Calculated properties

Task: estimate the r²SCAN+rVV10 shifted to the HSE06 gap result for C$_{13}$H$_{22}$O (space group P-1).
Answer: refractive index (589 nm, 39° from c) 1.55, refractive index at 589 nm in a direction 41° from the b axis 1.64 and refractive index at 589 nm in a direction 12° from the a axis 1.64

Task: estimate the r²SCAN+rVV10 shifted to the HSE06 gap result for Cs2PtBr2Cl4 (space group I4/mmm).
Answer: refractive index at 589 nm (E ⊥ c) 2.00 and index of refraction for c-polarized light (589 nm) 2.16

Task: estimate the r²SCAN shifted to the HSE06 gap result for La2GeB2O8 (space group Pbcn).
Answer: a-axis refractive index at 589 nm 1.89, refractive index n$_b$ at 589 nm 1.85 and index of refraction for c-polarized light (589 nm) 1.85

Q: What does r²SCAN+U shifted to the HSE06 gap give for V(SO$_4$)F (space group P-1)?
A: The refractive index at 589 nm in a direction 53° from the a axis is 1.70, the refractive index at 589 nm in a direction 42° from the a axis is 1.74 and the refractive index (589 nm, 54° from c) is 1.78.

Task: estimate the r²SCAN+U shifted to the HSE06 gap result for AgCo$_2$F$_6$ (space group P-1).
Answer: refractive index (589 nm, 42° from c) 0.76, refractive index at 589 nm in a direction 60° from the b axis 1.30 and refractive index at 589 nm in a direction 43° from the b axis 2.39

Task: estimate the r²SCAN+rVV10 shifted to the HSE06 gap result for MnN$_2$Br$_2$ (space group C2/m).
Answer: refractive index (589 nm, 31° from c) 1.72, refractive index n$_b$ at 589 nm 1.76 and refractive index at 589 nm in a direction 23° from the a axis 1.81

Q: What does r²SCAN+rVV10 shifted to the HSE06 gap give for ordered KTe$_{0.5}$S$_{1.5}$ (space group P2$_1$/c)?
A: The refractive index n$_b$ at 589 nm is 2.10, the refractive index at 589 nm in a direction 5° from the a axis is 2.15 and the refractive index approximately perpendicular to (001) at a wavelength of 589 nm is 2.28.

Task: estimate the r²SCAN+U shifted to the HSE06 gap result for Cr$_{14}$MoO$_{24}$ (space group P-1).
Answer: refractive index at 589 nm in a direction 29° from the b axis 2.45, refractive index at 589 nm in a direction 33° from the a axis 2.71 and refractive index (589 nm, 49° from c) 2.88

Q: What does r²SCAN shifted to the HSE06 gap give for ZnPu2F8 (space group C2/m)?
A: The refractive index approximately perpendicular to (001) at a wavelength of 589 nm is 1.56, the refractive index n$_b$ at 589 nm is 1.58 and the refractive index at 589 nm in a direction 5° from the a axis is 1.60.

Q: What does r²SCAN+rVV10 shifted to the HSE06 gap give for K$_4$AuHCl$_2$ (space group P2/m)?
A: The refractive index n at 589 nm for polarisation normal to (100) is 1.76, the index of refraction for c-polarized light (589 nm) is 1.80 and the refractive index n$_b$ at 589 nm is 1.82.

Task: estimate the r²SCAN shifted to the HSE06 gap result for Na$_3$Sc$_2$NpS$_6$ (space group C2/m).
Answer: refractive index approximately perpendicular to (001) at a wavelength of 589 nm 2.32, refractive index at 589 nm in a direction 3° from the a axis 2.93 and refractive index n$_b$ at 589 nm 3.33

Task: estimate the r²SCAN+rVV10 shifted to the HSE06 gap result for GeTe (space group Pnma).
Answer: a-axis refractive index at 589 nm 4.28, refractive index n$_b$ at 589 nm 6.40 and index of refraction for c-polarized light (589 nm) 5.21
When GeTe (R3m) is measured, the refractive index is 6. When GeTe (distorted rock-salt, R3m) is measured, the refractive index is 6 (electronic part, low-frequency (long-wavelength) limit).

Task: estimate the r²SCAN+rVV10 shifted to the HSE06 gap result for TlTaBr6 (space group C2/c).
Answer: refractive index n$_b$ at 589 nm 2.46, refractive index (589 nm, 16° from c) 2.52 and refractive index at 589 nm in a direction 19° from the a axis 2.57

Q: What does r²SCAN shifted to the HSE06 gap give for Au$_2$F$_5$ (space group P-1)?
A: The refractive index at 589 nm in a direction 34° from the a axis is 2.14, the refractive index (589 nm, 35° from c) is 2.65 and the refractive index at 589 nm in a direction 57° from the a axis is 3.06.

Q: What does r²SCAN shifted to the HSE06 gap give for La$_2$OS$_2$ (space group Cmc2$_1$)?
A: The a-axis refractive index at 589 nm is 2.48, the refractive index n$_b$ at 589 nm is 2.43 and the index of refraction for c-polarized light (589 nm) is 2.46.

Q: What does r²SCAN+U shifted to the HSE06 gap give for Mo$_2$O$_2$(PO$_4$)(P$_2$O$_7$) (space group P-1)?
A: The refractive index at 589 nm in a direction 11° from the a axis is 1.97, the refractive index approximately perpendicular to (001) at a wavelength of 589 nm is 1.99 and the refractive index at 589 nm in a direction 25° from the b axis is 2.08.